Computed values

When Ru2ScSn (space group Fm-3m, cubic) is calculated with r2SCAN, the E_hull is 0.0 meV atom⁻¹, the atomisation energy per atom is 5.51 eV per atom, the N(EF) is 0.90 per eV per atom, the bare linear specific-heat coefficient γb is 8.48 mJ/(mol K²), the ρ is 9.35 g/cm³ and the formation energy with SOC is -0.532 eV per atom.

When AgF6NiZn (space group C2/c, monoclinic) is calculated with r²SCAN+U, the Cv (T = 50 K) is 39.6 J/(mol K), the Cv (T = 100 K) is 98.1 J/(mol K), the Cv (T = 200 K) is 167.4 J/(mol K), the Cv (T = 298 K) is 194.4 J/(mol K), the Cv (T = 600 K) is 216.0 J/(mol K) and the Cv (T = 1000 K) is 221.4 J/(mol K).

When GeNi8 (space group I4/mmm, tetragonal) is calculated with r2SCAN, the S_vib(50 K) is 11.7 J/(mol K), the S_vib(100 K) is 62.1 J/(mol K), the S_vib(200 K) is 171.0 J/(mol K), the S_vib(298 K) is 250.2 J/(mol K), the S_vib(600 K) is 400.5 J/(mol K) and the S_vib(1000 K) is 513.0 J/(mol K).

We ran PBEsol+DMFT on Nb3Sc (space group P6_3/mmc, hexagonal) and found that its electronic specific heat coefficient is 15.388 mJ/(mol K²).

When InVI4 (space group C2/m) is calculated with r²SCAN+U+rVV10, the E_hull is 52 meV atom⁻¹, the N(EF) is 0.25 per eV per atom, the bare linear specific-heat coefficient γb is 3.48 mJ/(mol K²), the ρ is 5.24 g/cm³ and the formation energy with SOC is -0.614 eV per atom.

When Pt4Si4SrY (space group P4mm, tetragonal) is calculated with r2SCAN, the E_hull is 15 meV atom⁻¹, the atomisation energy per atom is 5.80 eV per atom, the N(EF) is 0.41 per eV per atom, the bare linear specific-heat coefficient γb is 9.7 mJ/(mol K²), the ρ is 10.01 g/cm³ and the formation energy with SOC is -1.059 eV per atom.

When Pd2SiSn (space group P2_1/m, monoclinic) is calculated with r2SCAN, the E_hull is 33 meV atom⁻¹, the atomisation energy per atom is 4.51 eV per atom, the N(EF) is 0.30 per eV per atom, the bare linear specific-heat coefficient γb is 2.80 mJ/(mol K²), the ρ is 8.60 g/cm³ and the formation energy with SOC is -0.475 eV per atom.

When Co4IrNi2 (space group R3m, rhombohedral) (biaxial ε∥ = -1%, (0001) plane) is calculated with PBEsol+DMFT, the electronic specific heat coefficient is 110.04 mJ/(mol K²).

When AuSn2 with 3 of 8 Au atoms replaced by Ag is calculated with r2SCAN, the volume change vs. the unreacted elements is 2.03 %, the enthalpy of formation is -0.0858 eV/atom and the energy relative to competing phases is 0.024 eV/atom.

When NiPtTe10 (space group C2/m, monoclinic) (biaxially strained by +2% in the (001) plane, cell otherwise fixed) is calculated with PBEsol+DMFT, the electronic specific heat coefficient is 15.10 mJ/(mol K²).

Experimentally, CNb (Fm-3m) has a standard entropy of 34.98 J/(mol K) (single crystal, 298 K). We ran r2SCAN on B1 CNb and found that its S_vib(50 K) is 1.4 J/(mol K), its S_vib(100 K) is 8.2 J/(mol K), its S_vib(200 K) is 23.2 J/(mol K), its S_vib(298 K) is 36.4 J/(mol K), its S_vib(600 K) is 66.0 J/(mol K) and its S_vib(1000 K) is 90.2 J/(mol K).

When Zr6Co2Cu (space group Immm) is calculated with r2SCAN, the E_hull is 85 meV atom⁻¹, the atomisation energy per atom is 5.38 eV per atom, the N(EF) is 0.92 per eV per atom, the bare linear specific-heat coefficient γb is 19.53 mJ/(mol K²) and the ρ is 7.03 g/cm³.

We ran PBEsol+DMFT on Co4Pd (space group C2/m, monoclinic) and found that its electronic specific heat coefficient is 88.20 mJ/(mol K²).

We ran r2SCAN on Ho2NiSn6 (space group Cmmm, orthorhombic) (remark: 4f levels left out) and found that its E_hull is 0.0 meV atom⁻¹, its N(EF) is 0.31 per eV per atom, its bare linear specific-heat coefficient γb is 6.66 mJ/(mol K²), its ρ is 8.51 g/cm³ and its formation energy with SOC is -0.475 eV per atom.

We ran r2SCAN on Ba2In4GaGe3 (space group P-4m2) and found that its E_hull is 67 meV atom⁻¹, its atomisation energy per atom is 3.22 eV per atom, its N(EF) is 0.26 per eV per atom, its bare linear specific-heat coefficient γb is 6.1 mJ/(mol K²) and its ρ is 6.27 g/cm³.

We ran r2SCAN on CaGe2Pt2 (space group P4/nmm, tetragonal) and found that its E_hull is 15 meV atom⁻¹, its atomisation energy per atom is 5.07 eV per atom, its N(EF) is 0.41 per eV per atom, its bare linear specific-heat coefficient γb is 4.90 mJ/(mol K²), its ρ is 10.18 g/cm³ and its formation energy with SOC is -0.813 eV per atom.